DFT results

At the r2SCAN+D4 level, LuCuS2 (Pnma) shows a volume of the conventional unit cell of 311.5 Å³, a number of atoms in the cell of 16 and a volume per atom of 19.47 Å³. According to PET-MAD-S 1.6 (machine-learned potential), orthorhombic CuZnAlSb2 (copper zinc aluminum antimonide) (Pmmm) has a volume of the conventional unit cell of 105.4 Å³ and a number of atoms in the cell of 5. At the PBE+D3(BJ) level, rhombohedral WSTe (R3m) shows a volume of the conventional unit cell (hexagonal axes) of 183.2 Å³, a number of formula units Z of 3 and a volume per atom of 20.36 Å³. According to PET-OMat-S (machine-learned potential), tetragonal GaAlN2 (gallium aluminum nitride) (P-4m2) has a volume of the conventional unit cell of 89.54 Å³ and a number of formula units Z of 2. At the DFT (r2SCAN) level, cubic Zn3CdS4 (zinc cadmium sulfide) (P-43m) shows a volume of the conventional unit cell of 167.4 Å³ and a number of atoms in the cell of 8. According to rVV10, trigonal AuI (gold iodide) (P-3m1) has a volume of the conventional unit cell (4 atoms) of 125.9 Å³. According to PET-OMat-S+D3(BJ) (machine-learned potential), BiSbSe3 (Pnma) has a volume of the conventional unit cell (20 atoms) of 536.4 Å³. At the r2SCAN+rVV10 level, tetragonal SnAl2HfO6 (tin aluminum hafnium oxide) (P4/mmm) shows a volume of the conventional unit cell (Z = 1) of 99.52 Å³ and a volume per atom of 9.952 Å³.